Within r2SCAN with HSE06 band edges, Mg on In's site in InNbO4 (C2/m) (in the growth that favours it most) is found to have an E_form at the VBM (q = +1) of 1.29 eV, an E_form at the VBM (q = 0) of 2.20 eV and an E_form at the VBM (q = -1) of 3.00 eV.
Within r2SCAN+rVV10 with HSE06 band edges, Cs vacancy in CsGaSe3 (P21/c) (in the growth that favours it most) (remark: further charges may be stable) is found to have an E_form at the VBM (q = 0) of 0.96 eV and an E_form at the VBM (q = -1) of 1.61 eV.
A Mg interstitial in ordered Mg₀.₇₅Zn₀.₂₅O (P4̄3m, no. 215) (in the growth that favours it most) was studied in r2SCAN with HSE06 band edges (remark: further charges may be stable), where its E_form at the VBM (q = +2) equals -2.24 eV.
Within r2SCAN+rVV10 with HSE06 band edges, Sn on Bi's site in BiScTe3 (R3m) (in the growth that favours it most) is found to have an E_form at the VBM (q = 0) of 0.17 eV and an E_form at the VBM (q = -1) of 0.18 eV.
Te on the Sb site in stibioclaudetite (SbAsO₃) (P2₁/c, no. 14) (in the growth that favours it most) was studied in r2SCAN+rVV10 with HSE06 band edges, where its E_form at the VBM (q = +1) equals -0.97 eV, its E_form at the VBM (q = 0) equals 2.12 eV, its E_form at the VBM (q = -1) equals 4.86 eV, its E_form at the VBM (q = -2) equals 8.59 eV and its E_form at the VBM (q = -3) equals 11.74 eV.
La on Sr's site in Sr2V2O7 (C2/m) (in the growth that favours it most) was studied in r2SCAN with HSE06 band edges, where its E_form at the VBM (q = +1) equals -2.30 eV, its E_form at the VBM (q = 0) equals 1.73 eV and its E_form at the VBM (q = -1) equals 7.32 eV.
Sn on the Bi site in CsBiF₆ (caesium hexafluorobismuthate) (R3̄, no. 148) (in the growth that favours it most) was studied in r2SCAN with HSE06 band edges (remark: further charges may be stable), where its E_form at the VBM (q = 0) equals 0.96 eV and its E_form at the VBM (q = -1) equals 4.56 eV.
Li on the Sr site in Sr₄Nb₂O₉ (P6₃/m, no. 176) (site 4f at 1/3 2/3 0.14, in the growth that favours it most) was studied in r2SCAN with HSE06 band edges (remark: further charges may be stable), where its E_form at the VBM (q = +1) equals 0.94 eV, its E_form at the VBM (q = 0) equals 2.19 eV and its E_form at the VBM (q = -1) equals 3.28 eV.
Within r2SCAN with HSE06 band edges, a Ti vacancy in SrTiN₂ (P4/nmm, no. 129) (in the growth that favours it most) is found to have an E_form at the VBM (q = +2) of 3.00 eV, an E_form at the VBM (q = -3) of 9.11 eV and an E_form at the VBM (q = -4) of 11.02 eV.
Within r2SCAN with HSE06 band edges, Cl on S's site in Co3InSnS2 (R-3m) (in the growth that favours it most) is found to have an E_form at the VBM (q = +1) of 0.90 eV and an E_form at the VBM (q = 0) of 1.61 eV.
Within r2SCAN with HSE06 band edges, Fe on the Mg site in 1:2 ordered perovskite barium magnesium tantalum oxide (in the growth that favours it most) (remark: further charges may be stable) is found to have an E_form at the VBM (q = -2) of 9.50 eV.
A Cu vacancy in Cu₂MgSnTe₄ (I4̄, no. 82) (site 2c at 0 0.5 0.25, in the growth that favours it most) was studied in r2SCAN+rVV10 with HSE06 band edges, where its E_form at the VBM (q = 0) equals 0.63 eV and its E_form at the VBM (q = -1) equals 0.68 eV.